According to PBE+D3(BJ), a sheet of MoReS4 (C2/m) (1 layer) has a cleavage energy Ecl of 0.59 J m-2. At the rev-vdW-DF2 level, a sheet of PdPtSTe (R3m) (3 layers) shows a cleavage energy Ecl of 0.68 J m-2.